DFT results

r2SCAN+rVV10 predicts that BaIn2Sb4 (Pnma) has a heat of formation of -0.50 eV/atom.

RPA@r2SCAN gives tetragonal NiCoAs (P4/nmm) a heat of formation of -0.20 eV/atom.

DFT (PBEsol) predicts that monoclinic WMgS4 (P2/c) has a heat of formation of -0.67 eV/atom.

r2SCAN meta-GGA gives tetragonal NiTa4Ge (P4/mcc) a heat of formation of -0.32 eV/atom.